Computed values

compound; observed; theory; remark; result
Si2CN4(100)/CuInTe2(110) heterojunction; -; r2SCAN+rVV10 with HSE06 band edges; -; "valence-band edge of Si2CN4 above that of CuInTe2 -2.19 eV; conduction-band edge of Si2CN4 above that of CuInTe2 2.74 eV"
AgGaSe2(101)/CdSnP2(101) heterojunction; -; r2SCAN+rVV10 with dielectric-dependent hybrid r2SCAN band edges; this method missed its lab check; "valence-band edge of AgGaSe2 above that of CdSnP2 -0.23 eV; conduction-band edge of AgGaSe2 above that of CdSnP2 0.08 eV"
AgYTe2(001)/Bi4Ge3O12(100) heterojunction; -; r2SCAN+rVV10 with HSE06 band edges; -; valence-band edge of AgYTe2 above that of Bi4Ge3O12 2.72 eV
C2/m Al2O3(100) on Fd-3m ZnCr2O4(100); -; r2SCAN+rVV10 with HSE06 band edges; -; "valence-band edge of Al2O3 above that of ZnCr2O4 0.68 eV; conduction-band edge of Al2O3 above that of ZnCr2O4 3.06 eV"
AlF3(01-12)/Zr3GeO8(001) heterojunction; -; r2SCAN+rVV10 with HSE06 band edges; -; "valence-band edge of AlF3 above that of Zr3GeO8 -1.97 eV; conduction-band edge of AlF3 above that of Zr3GeO8 3.06 eV"
P-4m2 AlInP2(112) [zincblende (110)] on I4/mmm OsAl2(001); -; r2SCAN+rVV10 with HSE06 band edges; -; "valence-band edge of AlInP2 above that of OsAl2 -0.30 eV; conduction-band edge of AlInP2 above that of OsAl2 0.85 eV"
As2Te3(001)/SmSI(0001) heterojunction; -; r2SCAN+rVV10 with HSE06 band edges; 4f levels left out; "valence-band edge of As2Te3 above that of SmSI 1.92 eV; conduction-band edge of As2Te3 above that of SmSI -0.595 eV"
Fm-3m LiBr(100) on I-42m Cu2HgSiTe4(001); -; r2SCAN+rVV10 with HSE06 band edges; -; "valence-band edge of LiBr above that of Cu2HgSiTe4 -2.70 eV; conduction-band edge of LiBr above that of Cu2HgSiTe4 2.74 eV"
Pmc21 AlGaN2(100) [wurtzite (11-20)] on P63/mmc CuAlO2(11-20); -; r2SCAN+rVV10 with HSE06 band edges; -; "valence-band edge of AlGaN2 above that of CuAlO2 -0.531 eV; conduction-band edge of AlGaN2 above that of CuAlO2 0.354 eV"
AlInP2(100) [zincblende (110)]/CaMg2Sb2(0001) heterojunction; -; r2SCAN+rVV10 with HSE06 band edges; -; "valence-band edge of AlInP2 above that of CaMg2Sb2 -0.93 eV; conduction-band edge of AlInP2 above that of CaMg2Sb2 0.09 eV"
trigonal La2O3(01-11)/Ac2O3(01-11) heterojunction; -; r2SCAN+rVV10 with HSE06 band edges; -; "valence-band edge of La2O3 above that of Ac2O3 -0.17 eV; conduction-band edge of La2O3 above that of Ac2O3 0.22 eV"
Ta2O5(110)/BaO(100) heterojunction; -; r2SCAN+rVV10 with HSE06 band edges; -; "valence-band edge of Ta2O5 above that of BaO -0.921 eV; conduction-band edge of Ta2O5 above that of BaO 0.539 eV"
MoSe2(0001)/BaMg2Bi2(0001) heterojunction, lattice match 2; -; r2SCAN+rVV10 with HSE06 band edges; -; "valence-band edge of MoSe2 above that of BaMg2Bi2 -1.42 eV; conduction-band edge of MoSe2 above that of BaMg2Bi2 -0.585 eV"
ZnTe(110)/KLuS2(10-14) heterojunction; -; r2SCAN+rVV10 with HSE06 band edges; -; "valence-band edge of ZnTe above that of KLuS2 1.11 eV; conduction-band edge of ZnTe above that of KLuS2 -0.14 eV"
Fd-3m C(100) on Pbca HfO2(001); "C on HfO2: Schottky barrier for electrons 2.05 eV (graphene contact); the interface of C with HfO2: valence band offset 2.6 eV (C's edge is the higher, 120 C ALD film on H-terminated diamond)"; r2SCAN+rVV10 with HSE06 band edges; -; "valence-band edge of C above that of HfO2 3.60 eV; conduction-band edge of C above that of HfO2 2.90 eV"
In2Ge2O7(010)/ZnTiO3(0001) heterojunction; -; r2SCAN+rVV10 with HSE06 band edges; -; "valence-band edge of In2Ge2O7 above that of ZnTiO3 -0.167 eV; conduction-band edge of In2Ge2O7 above that of ZnTiO3 -1.05 eV"
F-43m ZnSe(110) on P-4m2 AlInAs2(100) [zincblende (110)]; -; r2SCAN+rVV10 with HSE06 band edges; not checked against measurements; "valence-band edge of ZnSe above that of AlInAs2 -0.89 eV; conduction-band edge of ZnSe above that of AlInAs2 0.05 eV"
MgTe2(100)/CdP2(010) heterojunction; -; r2SCAN+rVV10 with HSE06 band edges; -; "valence-band edge of MgTe2 above that of CdP2 -0.13 eV; conduction-band edge of MgTe2 above that of CdP2 -0.51 eV"
P4/nmm BiOBr(001) on P-43m Cu3NbSe4(100); -; r2SCAN+rVV10 with HSE06 band edges; -; "valence-band edge of BiOBr above that of Cu3NbSe4 -2.43 eV; conduction-band edge of BiOBr above that of Cu3NbSe4 -1.79 eV"
cubic ZnS(110)/AlGaN2(100) [wurtzite (11-20)] heterojunction; -; r2SCAN+rVV10 with HSE06 band edges; -; "valence-band edge of ZnS above that of AlGaN2 0.58 eV; conduction-band edge of ZnS above that of AlGaN2 -0.41 eV"
Li3NbO4(110)/trigonal SiO2(10-11) heterojunction, lattice match 2; -; r2SCAN+rVV10 with HSE06 band edges; -; "valence-band edge of Li3NbO4 above that of SiO2 0.614 eV; conduction-band edge of Li3NbO4 above that of SiO2 -1.77 eV"
SnO2(100)/SrTe(100) heterojunction; -; r2SCAN+rVV10 with HSE06 band edges; -; "valence-band edge of SnO2 above that of SrTe -2.71 eV; conduction-band edge of SnO2 above that of SrTe -2.05 eV"
F-43m GaSb(111)A on R-3 MgTiO3(0001); -; r2SCAN+rVV10 with HSE06 band edges; -; "valence-band edge of GaSb above that of MgTiO3 4.51 eV; conduction-band edge of GaSb above that of MgTiO3 -0.14 eV"
Si2N2O(110)/rhombohedral LaAlO3(0001) heterojunction; -; r2SCAN+rVV10 with HSE06 band edges; -; "valence-band edge of Si2N2O above that of LaAlO3 2.05 eV; conduction-band edge of Si2N2O above that of LaAlO3 3.46 eV"
F-43m InP(100) on Cmcm Sr3Sn2O7(100); -; r2SCAN+rVV10 with HSE06 band edges; -; "valence-band edge of InP above that of Sr3Sn2O7 2.44 eV; conduction-band edge of InP above that of Sr3Sn2O7 -0.31 eV"
KF(100)/InGaAs2(001) [zincblende (100)] heterojunction; -; r2SCAN+rVV10 with HSE06 band edges; -; "valence-band edge of KF above that of InGaAs2 -4.31 eV; conduction-band edge of KF above that of InGaAs2 3.53 eV"
InGaAs2(100) [zincblende (110)]/ZnSnP2(110) heterojunction; -; r2SCAN+rVV10; not checked against measurements; "valence-band edge of InGaAs2 above that of ZnSnP2 0.36 eV; conduction-band edge of InGaAs2 above that of ZnSnP2 -0.69 eV"
AlInP2(112) [zincblende (110)]/InGaAs2(112) [zincblende (110)] heterojunction; -; r2SCAN+rVV10 with dielectric-dependent hybrid r2SCAN band edges; not checked against measurements; "valence-band edge of AlInP2 above that of InGaAs2 -0.87 eV; conduction-band edge of AlInP2 above that of InGaAs2 0.92 eV"
KLuS2(10-14)/tetragonal BaTiO3(210) heterojunction; -; r2SCAN+rVV10 with HSE06 band edges; -; "valence-band edge of KLuS2 above that of BaTiO3 1.26 eV; conduction-band edge of KLuS2 above that of BaTiO3 1.26 eV"
InGa3N4(010) [wurtzite (11-20)]/cubic PbTiO3(100) heterojunction; -; r2SCAN+rVV10 with HSE06 band edges; -; "valence-band edge of InGa3N4 above that of PbTiO3 0.38 eV; conduction-band edge of InGa3N4 above that of PbTiO3 -0.14 eV"
ferroelectric orthorhombic HfO2(100)/Ca3VN3(100) heterojunction, lattice match 2; -; r2SCAN+rVV10 with HSE06 band edges; -; "valence-band edge of HfO2 above that of Ca3VN3 -4.33 eV; conduction-band edge of HfO2 above that of Ca3VN3 -0.200 eV"
I4/mcm CsN3(112) on P63/mmc MoTe2(0001); -; r2SCAN+rVV10 with HSE06 band edges; -; "valence-band edge of CsN3 above that of MoTe2 -0.750 eV; conduction-band edge of CsN3 above that of MoTe2 3.44 eV"